First-principles data

alpha-MnMoO4 by SCAN -> spin moment of Mn 4.06 μB